First-principles data

hybrid DFT (HSE06) run on BaLaAuTe3 (P21/m), neutral Ba-on-La antisite, 24-atom cell, from the pure elements (remark: doubtful: it includes the strain energy of another functional's geometry) finished: formation energy = 1.6 eV
DFT (PBEsol) run on GaHfS (No. 129), neutral vacant S site (Vac_S), relative to the pure elements, supercell of 48 atoms finished: formation energy = 3.9 eV
DFT (r2SCAN) run on F6MgPdZn (No. 163), neutral vacant Mg site (Vac_Mg), Mg-rich chemical potentials finished: formation energy = 9.7 eV
DFT (r2SCAN) run on Tb2Ru2O7 (Fd-3m), neutral Tb vacancy, Tb-rich finished: formation energy = 9.2 eV